When Ag2Rh3Sb in P-3m1 (+2.4% biaxial strain in the (0001) plane, other dimensions held) is calculated with LDA, the DOS near E_F (about ±0.2 eV) is 0.987 states/eV per atom.
When ZnIrLa in P-6m2 (+2.4% uniaxial strain along [1-100], other dimensions held) is calculated with LDA, the DOS near E_F (about ±0.2 eV) is 0.469 states/eV per atom, the avg. Fermi velocity v_F is 4.213 10⁵ m/s, the ΔE vs. the undeformed cell is 5.673 meV per atom and the stress along the uniaxial loading direction (positive for tension) is 3.407 GPa.
When the (100) surface of Ir2Sn3 in C2/c (9.9 Å film) is calculated with HSE06, the DOS near E_F (about ±0.2 eV) is 0.312 states/eV per atom.
When Al4NiLaGe2 in R-3m (-2% biaxial strain in the (0001) plane) is calculated with vdW-DF-C09, the DOS near E_F (about ±0.2 eV) is 0.228 states/eV per atom.